r²SCAN+rVV10 run on C12H28N4O2P2 in P-1 finished: electron density of states mass = 11 m_e, effective density of conduction states at 300 K = 9.3e+20 per cm³, distance to the next conduction band = 1.52 eV, hole mass = 2.8 m_e, hole density of states mass = 3.3 m_e, effective density of valence states at 300 K = 1.5e+20 per cm³
DFT (PBEsol) run on Pt2PdCo3 in P3m1 finished: volume = 13.0 Å³/atom
SevenNet-0 (machine-learned potential) run on InAl5PAs5 in P3m1 finished: shear modulus (Hill average) = 30.61 GPa, Young's modulus (Hill average) = 79.57 GPa, elastic constant C11 = 109.9 GPa, elastic constant C12 = 49.08 GPa, elastic constant C13 = 39.62 GPa, elastic constant C33 = 119.3 GPa
r2SCAN meta-GGA run on LuOsPd in P3m1 finished: formation energy = -0.60 eV/atom
MACE-MPA-0 (machine-learned potential) run on TaMo in Imma finished: formation energy = -0.18 eV/atom
r2SCAN meta-GGA run on Li4TiSnO6 in C2, recoil-free γ-ray resonance absorption by tin-119 finished: isomer shift against CaSnO3 or SnO2 (Sn) = 0.15 mm/s, quadrupole splitting (Sn) = -0.19 mm/s, field gradient Vzz (Sn) = 2.30 ×10²¹ V/m², field gradient's asymmetry (Sn) = 0.30
mTASK run on Mn2RuC6As6 in P-31m (remark: not the ground state) finished: calculated band gap = 0.63 eV
r²SCAN+U+rVV10 run on TlPbMnCl6 in P1 finished: field gradient Vzz (Tl) = 4.45 ×10²¹ V/m², field gradient's asymmetry (Tl) = 0.75, field gradient Vzz (Pb) = 13.2 ×10²¹ V/m², field gradient's asymmetry (Pb) = 0.93, field gradient Vzz (Mn) = -1.89 ×10²¹ V/m², field gradient's asymmetry (Mn) = 0.28